Crystal; Space group; System; Functional; Lattice thermal conductivity along c at 300 K by the Boltzmann equation in HSE06 [W/(m K)]
Ca2O8Pt3; R-3m; temperature: 300; HSE06; 16.27